First-principles data

When a-Zn21.5Sn12.1Si6.9O59.5 is calculated with r²SCAN+rVV10 (remark: a learned potential made the glass), the S_vib(300 K) is 2.44 k_B per atom and the ZPE is 70.9 meV atom⁻¹.
When amorphous Cu56Ca32B12 is calculated with r2SCAN meta-GGA (remark: a learned potential made the glass), the S_vib(300 K) is 4.16 k_B per atom and the ZPE is 34.4 meV atom⁻¹.
We ran r²SCAN+rVV10 on a-Al19.8Si16.8O63.4 (remark: a learned potential made the glass) and found that its S_vib(300 K) is 1.67 k_B per atom and its ZPE is 97.6 meV atom⁻¹.
When a-Ta15.5Al8.7Hf8.1O67.8 is calculated with r²SCAN+rVV10 (remark: a learned potential made the glass), the S_vib(300 K) is 2.25 k_B per atom and the ZPE is 75.5 meV atom⁻¹.
When amorphous Hf64Sr36 oxide is calculated with r²SCAN+rVV10 (remark: a learned potential made the glass), the S_vib(300 K) is 2.74 k_B per atom and the ZPE is 61.0 meV atom⁻¹.
We ran r²SCAN+rVV10 on amorphous Si67Zr18Al15 oxide (remark: a learned potential made the glass) and found that its S_vib(300 K) is 1.82 k_B per atom and its ZPE is 96.2 meV atom⁻¹.
We ran r2SCAN meta-GGA on titanium-cobalt metallic glass (56 at.% Ti and 44 at.% Co) (remark: a learned potential made the glass) and found that its S_vib(300 K) is 3.73 k_B per atom and its ZPE is 34.5 meV atom⁻¹.
When amorphous As45In15Se40 is calculated with r²SCAN+rVV10 (remark: a learned potential made the glass), the S_vib(300 K) is 4.92 k_B per atom and the ZPE is 25.8 meV atom⁻¹.
We ran r²SCAN+rVV10 on a-Zr20.9Ta6.6La5.6O66.8 (remark: a learned potential made the glass) and found that its S_vib(300 K) is 2.41 k_B per atom and its ZPE is 66.7 meV atom⁻¹.
We ran r²SCAN+rVV10 on amorphous tin-arsenic-tellurium (15 at.% Sn, 50 at.% As and 35 at.% Te) (remark: a learned potential made the glass) and found that its S_vib(300 K) is 5.41 k_B per atom and its ZPE is 22.0 meV atom⁻¹.
When amorphous Si66La34 oxide is calculated with r²SCAN+rVV10 (remark: a learned potential made the glass), the S_vib(300 K) is 2.14 k_B per atom and the ZPE is 87.7 meV atom⁻¹.
When a-Sn27.2Ge4.8Zn2O66 is calculated with r²SCAN+rVV10 (remark: a learned potential made the glass), the S_vib(300 K) is 2.35 k_B per atom and the ZPE is 70.0 meV atom⁻¹.